[DFT (PBEsol)] ordered Cs₃TeSe₀.₅S₀.₅ (P3): lowest zone-center optical phonon frequency (negative if imaginary) = 40.59 cm-1, average ε_∞ = 4.166, long-wavelength refractive index n_∞ averaged over polarisation directions = 2.041, birefringence n_∥ − n_⊥ relative to the optic axis = 0.049
[DFT (PBEsol)] LISe (P4̄m2): lowest zone-center optical phonon frequency (negative if imaginary) = 58.19 cm-1
[DFT (r2SCAN)] SiGe3 (I-42d): lowest zone-center optical phonon frequency (negative if imaginary) = 92.86 cm-1
[PET-OMat-S (machine-learned potential)] Au3Cu2In (P-6m2), on the lattice of Au3Ag2In: lowest zone-center optical phonon frequency (negative if imaginary) = 13.52 cm-1
[DFT (PBEsol)] Ba₂ScTaO₆ (Fm3̄m), in the Ba₂FeTaO₆ lattice: lowest zone-center optical phonon frequency (negative if imaginary) = 74.80 cm-1
[PET-OMat-S (machine-learned potential)] InGa₅Sb₆ (P3m1), -3% equibiaxial strain in (101̄0): lowest zone-center optical phonon frequency (negative if imaginary) = 23.57 cm-1
[vdW-DF2] Zn₃Te₂Se (Immm): lowest zone-center optical phonon frequency (negative if imaginary) = -78.53 cm-1
[DFT (r2SCAN)] MgCd₂Zn₃O₆ (R3): lowest zone-center optical phonon frequency (negative if imaginary) = 62.70 cm-1
[PET-OMAD-S (machine-learned potential)] CsCd4As3 (P4/mmm): lowest zone-center optical phonon frequency (negative if imaginary) = 38.36 cm-1
[DFT (PBEsol)] tetragonal silicon(IV) sulfide (I4̄2d): lowest zone-center optical phonon frequency (negative if imaginary) = 115.6 cm-1, average lattice thermal conductivity at room temperature = 10.59 W/(m K), lattice contribution to the thermal conductivity normal to the c axis at room temperature = 9.495 W/(m K), lattice thermal conductivity parallel to c (300 K) = 12.78 W/(m K), mean κ_lat of the monoisotopic crystal at room temperature = 10.76 W/(m K)
[DFT (r2SCAN)] SrGaN (P4/nmm), ε = -3% along [100], all other strain components zero: lowest zone-center optical phonon frequency (negative if imaginary) = 60.58 cm-1
[PET-MAD-S 1.6 (machine-learned potential)] AgGa₃As₂S₂ (P4̄m2): lowest zone-center optical phonon frequency (negative if imaginary) = 40.47 cm-1